* Sr₈CaP₆ (space group R-3): HSE06+SOC undoped conductivity over relaxation time (600 K) 3.5e-05 ×10¹⁸ per Ω m s, undoped conductivity over relaxation time (900 K) 0.0033 ×10¹⁸ per Ω m s
* wurtzite-derived CdGeN₂: r2SCAN+SOC undoped conductivity over relaxation time (900 K) 0.0020 ×10¹⁸ per Ω m s
* BiSb₃Te₆ (space group R-3m): r2SCAN+SOC (remark: The undoped crystal's own electrons and holes change the coefficient by 10 μV/K or more up to 10¹⁸ per cm³ at 300 K, up to 10¹⁹ at 600 K and up to 10²⁰ at 900 K, and the second set's often at heavier doping and lower temperature too. Those values hang on the gap, and on giving electrons and holes the same relaxation time. r2SCAN usually makes a gap too narrow. HSE06 gives these bands a gap of 0.14 eV) undoped conductivity over relaxation time (300 K) 0.36 ×10¹⁸ per Ω m s, undoped conductivity over relaxation time (600 K) 3.0 ×10¹⁸ per Ω m s, undoped conductivity over relaxation time (900 K) 6.9 ×10¹⁸ per Ω m s
* YScN₂ (space group R-3m): HSE06+SOC undoped conductivity over relaxation time (a, 600 K) 0.00079 ×10¹⁸ per Ω m s, undoped conductivity over relaxation time (a, 900 K) 0.033 ×10¹⁸ per Ω m s, undoped conductivity over relaxation time (c, 600 K) 0.00080 ×10¹⁸ per Ω m s, undoped conductivity over relaxation time (c, 900 K) 0.033 ×10¹⁸ per Ω m s